First-principles data

PdEuGe3 (space group I4mm, no. 107) | MACE-MPA-0 (machine-learned potential) | cell volume: 208.2 Å³ | number of formula units Z: 2
PdPtSi (space group P-62m) | PET-OMat-S (machine-learned potential) | cell volume (9 atoms): 132.8 Å³